DFT results

At the r2SCAN level, MnSi₂TiY₂ (No. 115) shows a real dielectric function ε1(633 nm) of 5.7 and an imaginary part of the dielectric function at 633 nm of 16.
At the r2SCAN+rVV10 level, BiScSe (P4/nmm) shows a real dielectric function ε1(633 nm) of -2.4 and an imaginary part of the dielectric function at 633 nm of 10.
At the r2SCAN level, Ba₈PdPt₂Rh (No. 65) shows a real dielectric function ε1(633 nm) of -3.6 and an imaginary part of the dielectric function at 633 nm of 8.8.
At the r2SCAN level, RhIr2Pt2 (C2/m) shows a real dielectric function ε1(633 nm) of -29 and an imaginary part of the dielectric function at 633 nm of 32.